{"formula": "C36H30Te6", "sg": "P-1", "xc": "r2SCAN+D3(BJ)", "cell volume (72 atoms) [Å³]": 874.5, "volume per atom [Å³]": 12.15}
{"formula": "CdSn", "sg": "Pm-3m", "xc": "r²SCAN", "cell volume (2 atoms) [Å³]": 50.44}
{"formula": "Pb2MnHfO6", "sg": "Fm-3m", "xc": "r²SCAN", "cell volume (40 atoms) [Å³]": 499.6}
{"formula": "ZnS2O6F2", "sg": "P-3", "xc": "r²SCAN", "cell volume [Å³]": 149.2, "number of atoms in the cell": 11, "volume per atom [Å³]": 13.56}
{"formula": "Ni3In2Se2", "sg": "R-3m", "xc": "r²SCAN", "cell volume (hexagonal axes) [Å³]": 361.2, "number of atoms in the cell": 21}
{"formula": "MnGaP2O8", "sg": "C2", "xc": "HSE06", "cell volume [Å³]": 342.4, "number of formula units Z": 2}
{"formula": "K3NaAg2SbBi", "sg": "Imm2", "xc": "PET-OMat-S (machine-learned potential)", "cell volume (32 atoms) [Å³]": 1098}
{"formula": "Cd3HgTe4", "sg": "Fmm2", "xc": "r²SCAN", "cell volume [Å³]": 1131, "number of atoms in the cell": 32}
{"formula": "CsCl-type strontium oxide", "xc": "SCAN", "cell volume (2 atoms) [Å³]": 29.92, "volume per atom [Å³]": 14.96}
{"formula": "CdAlSbS", "sg": "Pca2_1", "xc": "r2SCAN+rVV10", "cell volume [Å³]": 427.0, "number of formula units Z": 4}
{"formula": "C11b Zr2Pd", "xc": "r²SCAN", "cell volume (Z = 2) [Å³]": 120.2}
{"formula": "Cd3Zn2S3Se2", "sg": "R3m", "xc": "PET-OMAD-S (machine-learned potential)", "cell volume (hexagonal axes) [Å³]": 713.0, "number of formula units Z": 3}
{"formula": "LaPdBi", "sg": "F-43m", "xc": "RPBE", "cell volume [Å³]": 346.2, "number of formula units Z": 4}
{"formula": "CoAlY", "sg": "Pnma", "xc": "PET-OMat-S (machine-learned potential)", "cell volume (12 atoms) [Å³]": 216.0}
{"formula": "CrNbC2", "sg": "P-6m2", "xc": "PBE", "cell volume (4 atoms) [Å³]": 39.95}
{"formula": "Au4Cu", "sg": "I4/mmm", "xc": "MACE-MPA-0 (machine-learned potential)", "cell volume (10 atoms) [Å³]": 169.0}
{"formula": "Cu4BrCl3", "sg": "P-43m", "xc": "LDA", "cell volume [Å³]": 150.6, "number of formula units Z": 1, "volume per atom [Å³]": 18.83}
{"formula": "NaNbS6", "sg": "Cmcm", "xc": "r²SCAN", "cell volume [Å³]": 754.6, "number of atoms in the cell": 32, "volume per atom [Å³]": 23.58}
{"formula": "Ta6PtAg", "sg": "Pm-3", "xc": "mBEEF", "cell volume [Å³]": 134.9, "number of atoms in the cell": 8}
{"formula": "BaSn5", "sg": "P6/mmm", "xc": "CHGNet 0.3.0 (machine-learned potential)", "cell volume (Z = 1) [Å³]": 196.2, "volume per atom [Å³]": 32.71}
{"formula": "Re4O9Cl8", "sg": "P-1", "xc": "r2SCAN+rVV10", "cell volume [Å³]": 431.6, "number of atoms in the cell": 21}
{"formula": "FePS", "sg": "P21/c", "xc": "HSE06", "cell volume (Z = 4) [Å³]": 153.0}
{"formula": "B2 ZrRu", "sg": "Pm-3m", "xc": "r²SCAN", "cell volume [Å³]": 34.62, "number of formula units Z": 1, "volume per atom [Å³]": 17.31}
{"formula": "Zr2Ag", "sg": "I4/mmm", "xc": "r²SCAN", "cell volume (6 atoms) [Å³]": 127.9, "volume per atom [Å³]": 21.31}
{"formula": "Fe3Ir", "sg": "Fm-3m", "xc": "r²SCAN", "cell volume [Å³]": 203.0, "number of atoms in the cell": 16}
{"formula": "Rb2LiScF6", "sg": "Fm-3m", "xc": "HSE06", "cell volume (40 atoms) [Å³]": 590.0}
{"formula": "NiPt2Au9", "sg": "C2/m", "xc": "HSE12", "cell volume (24 atoms) [Å³]": 398.3}
{"formula": "Pd3Bi", "sg": "Pmma", "xc": "r²SCAN", "cell volume (Z = 4) [Å³]": 276.3, "volume per atom [Å³]": 17.27}
{"formula": "Ba2SH2", "sg": "P-3m1", "xc": "r²SCAN", "cell volume [Å³]": 129.4, "number of atoms in the cell": 5, "volume per atom [Å³]": 25.88}
{"formula": "ScIrSb", "sg": "Pnma", "xc": "r²SCAN", "cell volume [Å³]": 232.9, "number of formula units Z": 4}
{"formula": "NiMn", "sg": "Amm2", "xc": "MEAM (force field)", "cell volume [Å³]": 46.92, "number of atoms in the cell": 4}
{"formula": "MgZnO2", "sg": "P3m1", "xc": "PBEsol", "cell volume [Å³]": 47.43, "number of formula units Z": 1}